Computed values

crystal  space group  method  offset of the lowest direct gap above the band gap computed with DD-r²SCANH [eV]
tetragonal Rb2MgH2F2  I4/mmm, No. 139  DD-r2SCANH with spin-orbit coupling  0.01
ScAlO3 perovskite  Pnma  DD-r2SCANH  0.18